Pd<sub>3</sub>Sn(110)/Sr<sub>3</sub>GeO(100) stack by r²SCAN+rVV10 with HSE06 band edges (remark: this method failed a lab check: a barrier's change between two metals on one substrate) → electron barrier 0.75 eV, hole barrier -0.10 eV
film of Ni(111) on Ca-terminated CaTiO<sub>3</sub>(010) by r²SCAN+rVV10 with HSE06 band edges → electron barrier 1.00 eV
amorphous Tb<sub>0.8</sub>La<sub>0.2</sub>O<sub>1.5</sub> on GaN by r²SCAN with hybrid band edges (remark: a learned potential made the glass; this method failed a lab check: barrier for electrons; 4f levels left out) → electron barrier 1.462 eV
interface between NbC and F-terminated diamond(110) by r²SCAN with HSE06 band edges (remark: this method failed its lab check) → electron barrier 0.28 eV, hole barrier 5.02 eV
Ta<sub>2</sub>Ni(101)/Sb<sub>2</sub>S<sub>3</sub>(101) stack by r²SCAN+rVV10 with HSE06 band edges (remark: this method failed a lab check: a barrier's change between two metals on one substrate) → electron barrier 0.72 eV, hole barrier 1.06 eV
interface between TiN and AlGaN<sub>2</sub>(10-10) by r²SCAN with HSE06 band edges (remark: this method failed its lab check) → electron barrier 1.09 eV, hole barrier 3.09 eV
Fm-3m Ag(110) on P21/c Ca3WO6(10-1), fit 2 by r²SCAN+rVV10 with HSE06 band edges (remark: this method failed a lab check: a barrier's change between two metals on one substrate) → electron barrier 1.17 eV, hole barrier 3.45 eV
interface between Sc<sub>5</sub>Pb<sub>3</sub> and ZnO(000-1) by r²SCAN with HSE06 band edges (remark: this method failed its lab check) → electron barrier -0.12 eV, hole barrier 2.62 eV